r²SCAN+rVV10 with HSE06 band edges predicts that Ag2GeS3(010) (Cmc2_1)/ZnO(0001)A (P6_3mc) has a hole barrier from Ag2GeS3 into ZnO of 1.37 eV and an electron barrier from ZnO into Ag2GeS3 of 0.466 eV. r²SCAN+rVV10 with HSE06 band edges predicts that F-43m BP(110) on P-3m1 CaMg2Bi2(0001) has a hole barrier from BP into CaMg2Bi2 of -1.25 eV. r²SCAN+rVV10 with HSE06 band edges gives P31c Si3N4(10-10) on R-3m NaTmS2(10-14) (remark: 4f levels left out) a hole barrier from Si3N4 into NaTmS2 of -0.68 eV and an electron barrier from NaTmS2 into Si3N4 of 2.30 eV. r²SCAN+rVV10 predicts that CuInSe2(103) (I-42d)/CuInS2(103) (I-42d), coincidence cell 3 (remark: not checked against measurements) has a hole barrier from CuInSe2 into CuInS2 of 0.13 eV and an electron barrier from CuInS2 into CuInSe2 of -0.21 eV. Experimentally, the interface of CuInS2 with CuInSe2 has a valence band offset of 0.87 eV (in size, core-level XPS). r²SCAN+rVV10 with HSE06 band edges gives SrBi2O4(100) (C2/m)/RbSmO2(10-14) (R-3m) (remark: 4f levels left out) a hole barrier from SrBi2O4 into RbSmO2 of -0.22 eV and an electron barrier from RbSmO2 into SrBi2O4 of -1.57 eV. r²SCAN+rVV10 with HSE06 band edges predicts that SrMg2As2(10-11) (P-3m1)/SrZn2As2(10-11) (P-3m1) has a hole barrier from SrMg2As2 into SrZn2As2 of -0.586 eV and an electron barrier from SrZn2As2 into SrMg2As2 of 0.185 eV. r²SCAN+rVV10 with HSE06 band edges gives CeO2(110) (Fm-3m)/Rb2Se(110) (Fm-3m) a hole barrier from CeO2 into Rb2Se of -1.54 eV and an electron barrier from Rb2Se into CeO2 of -0.696 eV. r²SCAN+rVV10 with dielectric-dependent hybrid r²SCAN band edges gives F-43m ZnSe(110) on I-42d ZnSnP2(110) (remark: not checked against measurements) a hole barrier from ZnSe into ZnSnP2 of -0.76 eV and an electron barrier from ZnSnP2 into ZnSe of 0.21 eV. r²SCAN+rVV10 with HSE06 band edges predicts that Fm-3m NaF(100) on P21/c La2SiO5(010) has a hole barrier from NaF into La2SiO5 of -2.50 eV and an electron barrier from La2SiO5 into NaF of 0.0960 eV. r²SCAN+rVV10 with HSE06 band edges gives Pnma BeAl2O4(010) on F-43m GaN(110) a hole barrier from BeAl2O4 into GaN of -2.76 eV and an electron barrier from GaN into BeAl2O4 of 2.64 eV. r²SCAN+rVV10 with HSE06 band edges predicts that Th3N4(01-15) (R-3m)/FeP2(001) (Pnnm) has a hole barrier from Th3N4 into FeP2 of 0.22 eV and an electron barrier from FeP2 into Th3N4 of 0.84 eV. r²SCAN+rVV10 with HSE06 band edges predicts that Li2CN2(101) (I4/mmm)/MgGeN2(100) (Pna2_1) has a hole barrier from Li2CN2 into MgGeN2 of -1.20 eV and an electron barrier from MgGeN2 into Li2CN2 of -0.452 eV. r²SCAN+rVV10 with HSE06 band edges predicts that GeS(001) (Pnma)/Bi4Ge3O12(100) (I-43d) has a hole barrier from GeS into Bi4Ge3O12 of 2.84 eV. r²SCAN+rVV10 with HSE06 band edges predicts that KMgH3(110) (Pm-3m)/CoAl2O4(110) (Fd-3m) has a hole barrier from KMgH3 into CoAl2O4 of -0.25 eV and an electron barrier from CoAl2O4 into KMgH3 of -1.72 eV. r²SCAN+rVV10 with HSE06 band edges predicts that I41/amd ZrSiO4(100) on R3m GeTe(11-20) has a hole barrier from ZrSiO4 into GeTe of -4.45 eV and an electron barrier from GeTe into ZrSiO4 of 1.33 eV. r²SCAN+rVV10 with HSE06 band edges gives RuS2(100) (Pa-3)/MgIn2S4(100) (Fd-3m) a hole barrier from RuS2 into MgIn2S4 of 1.88 eV and an electron barrier from MgIn2S4 into RuS2 of 0.898 eV. r²SCAN+rVV10 with HSE06 band edges gives AlInN2(100) (Pmc2_1) [wurtzite (11-20)]/Ca4P2O(110) (I4/mmm) a hole barrier from AlInN2 into Ca4P2O of -1.04 eV and an electron barrier from Ca4P2O into AlInN2 of -0.56 eV. r²SCAN+rVV10 gives AlGaAs2(001) (P-4m2) [zincblende (100)]/BeTe(100) (F-43m), coincidence cell 2 (remark: not checked against measurements) a hole barrier from AlGaAs2 into BeTe of -0.40 eV and an electron barrier from BeTe into AlGaAs2 of -1.06 eV. r²SCAN+rVV10 with HSE06 band edges gives SrS(100) (Fm-3m)/Sr4P2O(001) (I4/mmm) a hole barrier from SrS into Sr4P2O of -1.63 eV and an electron barrier from Sr4P2O into SrS of -0.117 eV. r²SCAN+rVV10 with HSE06 band edges predicts that P-3m1 SrMg2N2(0001) on Fm-3m Xe(100) has a hole barrier from SrMg2N2 into Xe of 4.39 eV and an electron barrier from Xe into SrMg2N2 of 0.36 eV. r²SCAN+rVV10 with HSE06 band edges predicts that AlInN2(010) (Pmc2_1) [wurtzite (10-10)]/Bi2O2Se(112) (I4/mmm), coincidence cell 2 has a hole barrier from AlInN2 into Bi2O2Se of -1.11 eV and an electron barrier from Bi2O2Se into AlInN2 of 0.458 eV. r²SCAN+rVV10 with HSE06 band edges gives Ca3SiO(110) (Pnma)/KHoS2(0001) (R-3m) (remark: 4f levels left out) a hole barrier from Ca3SiO into KHoS2 of 2.84 eV and an electron barrier from KHoS2 into Ca3SiO of 0.209 eV. r²SCAN+rVV10 with HSE06 band edges predicts that RbH(110) (Fm-3m)/Si2CN4(100) (Aea2) has a hole barrier from RbH into Si2CN4 of 2.30 eV and an electron barrier from Si2CN4 into RbH of 0.429 eV. r²SCAN+rVV10 with HSE06 band edges predicts that I-42d MgGeAs2(001) on R-3m NiCl2(0001) has a hole barrier from MgGeAs2 into NiCl2 of 2.41 eV and an electron barrier from NiCl2 into MgGeAs2 of -0.307 eV.